| Crystal | Space group | Method | Result |
|---|---|---|---|
| La2Ru3CoIn4 | P-4m2 | PET-OMat-S (machine-learned potential) | cell volume 226.0 Å³; number of atoms in the cell 10 |
| NbRuAs | No. 216 | MS2 | conventional cell volume 206.0 Å³; number of formula units Z 4 |